First-principles data

According to PBEsol, Cs2Au2TeSe5 (C2, no. 5) has a volume of the unit cell of 621.9 Å³ and a number of formula units Z of 2.
At the rVV10 level, TlGaSSe (P63mc, no. 186) shows a volume of the conventional unit cell (Z = 2) of 216.4 Å³.
At the r2SCAN level, V6Al2H3 (R32, no. 155) shows a unit cell volume (hexagonal axes) of 351.4 Å³ and a number of atoms in the cell of 33.
At the LDA level, dimolybdenum nitride (I41/amd, no. 141) shows a volume of the unit cell of 138.8 Å³ and a number of formula units Z of 4.
At the HSE06 level, LaScN2 (P4/nmm, no. 129) shows a cell volume V of 124.4 Å³, a number of atoms in the cell of 8 and a volume per atom of 15.55 Å³.
At the revTPSS level, Fe2Zn5 (P4/mbm, no. 127) shows a unit cell volume of 184.0 Å³, a number of formula units Z of 2 and a volume per atom of 13.14 Å³.
At the PET-OMat-S (machine-learned potential) level, Cd3MgTe4 (Cmmm, no. 65) shows a volume of the conventional unit cell of 454.2 Å³ and a number of formula units Z of 2.
At the r2SCAN level, BiSc2ZrO4 (P4/mmm, no. 123) shows a unit-cell volume of 117.8 Å³, a number of atoms in the cell of 8 and a volume per atom of 14.73 Å³.
According to SevenNet-0+D3(BJ) (machine-learned potential), FeTeSe (Pmn21, no. 31) has a unit cell volume (6 atoms) of 108.6 Å³.
At the PBEsol level, LaHf2Cd3In6 (C2/m, no. 12) shows a volume of the conventional unit cell of 534.9 Å³ and a number of atoms in the cell of 24.
According to LDA, CrMn2Ni (Fm-3m, no. 225) (remark: doubtful) has a conventional cell volume (Z = 4) of 171.5 Å³.
At the PBEsol level, TiCoNiAl (P4/nmm, no. 129) shows a conventional cell volume (Z = 2) of 98.22 Å³.
At the PBEsol level, PdSbAs (Pmn21, no. 31) shows a unit-cell volume of 125.1 Å³ and a number of formula units Z of 2.
According to r2SCAN, Ca3Al2As4 (C2/c, no. 15) has a unit-cell volume of 870.8 Å³ and a number of formula units Z of 4.
According to PET-OMAD-S (machine-learned potential), Mo4BSi (P4/mcc, no. 124) has a unit cell volume of 156.5 Å³ and a number of formula units Z of 2.
According to mBEEF, InAlWS6 (P-31c) has a conventional cell volume (18 atoms) of 364.0 Å³ and a volume per atom of 20.22 Å³.
At the LDA level, U2AsN2 (P-3m1, no. 164) (remark: doubtful) shows a cell volume V of 79.78 Å³ and a number of atoms in the cell of 5.
According to SevenNet-l3i5+D3(BJ) (machine-learned potential), BaCaSbF (P4/nmm) (remark: doubtful: it relaxed to a cell whose proportions differ from the given one's by over 8%) has a cell volume of 238.1 Å³ and a number of atoms in the cell of 8.
At the HSE06 level, Ca2PN3 (Cmce, no. 64) shows a unit-cell volume of 600.5 Å³ and a number of atoms in the cell of 48.
According to PBE, 2H-copper(I) gallium oxide (P63/mmc, no. 194) has a volume of the conventional unit cell of 90.99 Å³ and a number of formula units Z of 2.
According to BEEF-vdW, In3AlGaSb5 (Cm) has a unit cell volume of 689.8 Å³ and a number of formula units Z of 2.
At the r2SCANh level, Mg8PbGe7As12P4 (P1, no. 1) shows a unit cell volume (32 atoms) of 778.2 Å³.
According to GFN1-xTB (tight binding), SnGe2Si (I212121, no. 24) has a conventional cell volume of 406.6 Å³ and a number of formula units Z of 4.
According to r2SCAN, Pr2NiIr3 (R-3m, no. 166) has a unit cell volume (hexagonal axes) of 327.2 Å³ and a number of atoms in the cell of 18.